Computed values

1. CsRbNpBr6 in P-31c, 237Np Mössbauer spectrum: DFT (r2SCAN) isomer shift (IS) at the Np site relative to NpAl2 -2 mm/s
2. RbBaNpO4 in I4mm, 237Np Mössbauer spectrum: DFT (r2SCAN) isomer shift (IS) at the Np site relative to NpAl2 -36 mm/s
3. Ga2NpCl6 in P4_2/mnm, 237Np Mössbauer parameters: DFT (r2SCAN) isomer shift (IS) at the Np site relative to NpAl2 -3 mm/s
4. Tl5NpO6 in C2/m, 237Np Mössbauer parameters: DFT (r2SCAN) isomer shift (IS) at the Np site relative to NpAl2 -81 mm/s, signed quadrupole coupling constant (QCC) of Np -50.40 mm/s, electric field gradient Vzz at Np -25.8 ×10²¹ V/m², neptunium electric field gradient (EFG) asymmetry parameter 0.13
5. NpAl4 in Imma, 237Np Mössbauer parameters: DFT (r2SCAN) isomer shift (IS) at the Np site relative to NpAl2 8 mm/s
6. MnNpO4 in Cmmm, 237Np Mössbauer parameters: DFT (r2SCAN) isomer shift (IS) at the Np site relative to NpAl2 -44 mm/s
7. Na3ScNp2S6 in C2/m, 237Np Mössbauer spectrum: DFT (r2SCAN) isomer shift (IS) at the Np site relative to NpAl2 20 mm/s
8. TlGa2NpBr6 in P2_1/c, 237Np Mössbauer parameters: DFT (r2SCAN) isomer shift (IS) at the Np site relative to NpAl2 29 mm/s